Computed values

| compound | space group | theory | remark | result |
|---|---|---|---|---|
| Ca2VO4 | I4/mmm | DFT-PBEsol | other calculations of this phase find no net moment | net moment per formula unit 0.78 μB |
| LiCsF2 | #15 | DFT-PBE | - | total spin moment 0.00 μB/formula unit |
| OsRb2O5 | #107 | DFT-PBE | - | magnetic moment 0.00 μB/formula unit |
| InSbO4 | P21/c | r2SCAN+rVV10 | - | total spin moment 0.00 μB per formula unit |
| La2SrTe3 | #12 | r2SCAN+rVV10 | - | magnetic moment 0.00 μB/formula unit |
| Mg4Ca2P3Cl3 | #147 | DFT-HSE06 | - | magnetic moment per formula unit 0.00 μB |
| HfTiS6 | P-1 | rev-vdW-DF2 | - | total magnetic moment 0.00 μB/formula unit |
| CoW2YO8 | #3 | DFT-r2SCAN | other calculations of this phase find no net moment | net magnetic moment per formula unit 2.00 μB |